compound	space group	system	functional	remark	result
SnMoTe4	Pmmn	-	r²SCAN+rVV10	-	volume per atom 29.0 Å^3/atom
Cs3Pr2HoSe6	C2/m	-	r²SCAN+rVV10	-	a-axis hole mass mh,a 0.60 m_0; b-axis hole effective mass 0.60 m_0; hole effective mass perpendicular to the ab plane 3.7 m_0
Fe5Pt2PdNi2	Pmmm	-	HSE06 hybrid DFT	doubtful: it includes the strain energy of another functional's geometry	formation enthalpy -0.32 eV/atom
CsAlF4	P-62m	-	r2SCAN meta-GGA	-	compression modulus 39 GPa
CuSb2	P-3m1	-	r²SCAN+rVV10	-	Sb NQCC (absolute value) 152 MHz; frequency of the uppermost Sb NQR line 45.6 MHz
YPd2Ag	Fm-3m	-	r2SCAN meta-GGA	-	mean atoms-in-molecules (AIM) basin volume for Y 13.9 Å3; mean atoms-in-molecules (AIM) basin volume for Pd 20.6 Å3; mean atoms-in-molecules (AIM) basin volume for Ag 18.6 Å3
Y-211 (Y-211)	-	(011) facet, top layer Cu, then 2 O, from the bulk band edges	HSE06 hybrid DFT	-	surface electron affinity χ 1.89 eV
Ca2Rh4Sb3As	P-4m2	-	r2SCAN meta-GGA	-	density of states at the Fermi energy 0.56 per eV per atom
TaV2W2Si10	I4/mmm	-	r2SCAN meta-GGA	-	unscreened free-electron (Drude) plasma energy 3.55 eV; smallest principal Drude plasma energy ħω_p 2.01 eV; lowest plasmon energy 21.35 eV; opaque-surface solar absorptance α_sol 53 %; fraction of daylight transmitted by a 10-nm-thick film 24 %; spectral extent of optical hyperbolicity 0.00 eV
silver indium ditelluride	I-42d	electrons in the conduction band	HSE06 with spin–orbit coupling	-	max. power factor/τ (Seebeck magnitude ≥ 100 μV/K, T = 900 K) 5.4 ×10¹⁰ W/(m K² s)
hexagonal FeInO3	P63/mmc	-	r2SCAN meta-GGA	-	total magnetic moment per atom 0.00 μB per atom
Pd5Al6	Immm	-	r2SCAN meta-GGA	-	Fermi-level DOS projected onto Pd 4d orbitals (per eV per Pd atom) 0.20; Fermi-level DOS projected onto Al 3p orbitals (per eV per Al atom) 0.30
Ba3W2O9	R-3m	valence-band holes	HSE06 with spin–orbit coupling	-	thermopower at room temperature for a doping level of 1e+18 cm⁻³ 778 μV K⁻¹; thermopower at room temperature for a doping level of 1e+19 cm⁻³ 580 μV K⁻¹; thermopower at room temperature for a doping level of 1e+20 cm⁻³ 382 μV K⁻¹; thermopower at room temperature for a doping level of 1e+21 cm⁻³ 187 μV K⁻¹
Sc3As2Se	Immm	start: PBEsol	G₀W₀@PBEsol	-	inelastic lifetime τ of 2 eV electrons from PBEsol-based G0W0 4.3 fs; inelastic mean free path λ for electrons at 2 eV from one-shot GW with a PBEsol starting point 0.9 nm; G0W0/PBEsol hot-hole lifetime at 2 eV 14.2 fs; hot-hole inelastic scattering length at 2 eV by G0W0 starting from PBEsol 4.8 nm; inelastic mean free path λ for electrons at 5 eV from one-shot GW with a PBEsol starting point 0.8 nm
Sr3AuSn3Bi2	P-62m	-	r²SCAN+rVV10	-	density of states at the Fermi energy 0.47 per eV per atom
Nb2Sn3S2Se8	P3m1	-	r²SCAN+rVV10	-	DOS within ~0.4 eV of EF 0.299 states/eV per atom